Rb2PbHfSe4 (space group P2/m)
functional: HSE
volume of the conventional unit cell (Z = 1): 243.6 Å³
volume per atom: 30.45 Å³

Li4SrAs2 (space group R-3m)
functional: r²SCAN
volume of the conventional unit cell (hexagonal axes, 21 atoms): 402.0 Å³

Zr3Sc3Ru2Pt4 (space group I4/mmm)
functional: r²SCAN
volume of the conventional unit cell: 425.8 Å³
number of formula units Z: 2

Ta2Mo4C3N3 (space group Cm)
functional: r²SCAN
volume of the conventional unit cell (Z = 2): 250.6 Å³
volume per atom: 10.44 Å³

CdO (space group P63mc)
functional: GGA-PBE
volume of the conventional unit cell: 203.0 Å³
number of atoms in the cell: 12

Sc5BiSiSe3S2 (space group Cm)
functional: PET-OMat-S (machine-learned potential)
volume of the conventional unit cell: 521.4 Å³
number of atoms in the cell: 24
volume per atom: 21.72 Å³

ZrRu2Si (space group Fm-3m)
functional: BLYP
volume of the conventional unit cell (16 atoms): 252.7 Å³

NaLuW2O8 (space group C2/c)
functional: r²SCAN
volume of the conventional unit cell: 607.2 Å³
number of formula units Z: 4

Ti2Mn2Ni2GaAl (space group P-4m2)
functional: r²SCAN
volume of the conventional unit cell: 99.25 Å³
number of formula units Z: 1
volume per atom: 12.41 Å³

Ga2TaO3 (space group P-31m)
functional: r2SCAN+rVV10
volume of the conventional unit cell: 175.8 Å³
number of atoms in the cell: 12

Ta5Rh (space group C2/m)
functional: HISS
volume of the conventional unit cell: 205.3 Å³
number of atoms in the cell: 12
volume per atom: 17.11 Å³

BaMg2AsSb (space group P3m1)
functional: r²SCAN
volume of the conventional unit cell (5 atoms): 148.6 Å³

CsCuTe (space group P63/mmc)
functional: r²SCAN
volume of the conventional unit cell: 202.2 Å³
number of atoms in the cell: 6
volume per atom: 33.70 Å³

Y3B4F2 (space group Immm)
functional: r²SCAN
volume of the conventional unit cell: 234.9 Å³
number of formula units Z: 2

RbNa2BN2 (space group I4/mmm)
functional: r²SCAN
volume of the conventional unit cell: 188.3 Å³
number of atoms in the cell: 12

TeAsI (space group P3m1)
functional: sX-LDA
volume of the conventional unit cell: 90.01 Å³
number of formula units Z: 1

CdAl2O4 (space group Imma)
functional: r2SCAN+SOC
volume of the conventional unit cell: 295.4 Å³
number of atoms in the cell: 28

Sr24Hf3TcO32 (space group Pm-3m)
functional: HSEsol
volume of the conventional unit cell (Z = 1): 1003 Å³

Mg4CdTe5 (space group R3m)
functional: HSE
volume of the conventional unit cell (hexagonal axes): 1020 Å³
number of atoms in the cell: 30
volume per atom: 34.01 Å³

Cs4V2O5 (space group C2/c)
functional: PBE+U
volume of the conventional unit cell (Z = 4): 1067 Å³
volume per atom: 24.25 Å³

WTaTe4 (space group P-6m2)
functional: rev-vdW-DF2
volume of the conventional unit cell: 157.1 Å³
number of formula units Z: 1

Sc4GaS3 (space group Pm-3m)
functional: r²SCAN
volume of the conventional unit cell (8 atoms): 148.3 Å³

La2PdS5 (space group P21/c)
functional: r2SCAN+rVV10
volume of the conventional unit cell (32 atoms): 696.6 Å³

MgCu5In7 (space group Imm2)
functional: r²SCAN
volume of the conventional unit cell: 487.2 Å³
number of atoms in the cell: 26
volume per atom: 18.74 Å³

NaBaAs (space group P63/mmc)
functional: PET-OMat-S (machine-learned potential)
volume of the conventional unit cell: 189.2 Å³
number of formula units Z: 2
volume per atom: 31.54 Å³

Ir2S3 (space group Pbcn)
functional: revPBE
volume of the conventional unit cell (Z = 4): 324.0 Å³
volume per atom: 16.20 Å³

ScBiAs2O8 (space group Pnc2)
functional: SevenNet-0 (machine-learned potential)
volume of the conventional unit cell (24 atoms): 297.4 Å³

Cs2PtCl2Br2 (space group Pmm2)
functional: vdW-DF3-opt2
volume of the conventional unit cell: 262.6 Å³
number of formula units Z: 1

CsLuTi2O6 (space group Amm2)
functional: GGA-PBEsol
volume of the conventional unit cell (20 atoms): 250.1 Å³

WFe2Ni (space group I-4m2)
functional: r²SCAN
volume of the conventional unit cell (8 atoms): 96.64 Å³

InScAl3N5 (space group R3m)
functional: GGA-PBEsol
volume of the conventional unit cell (hexagonal axes): 365.1 Å³
number of formula units Z: 3

In3BAl2Sb6 (space group Pmm2)
functional: r²SCAN
volume of the conventional unit cell: 360.5 Å³
number of formula units Z: 1
volume per atom: 30.04 Å³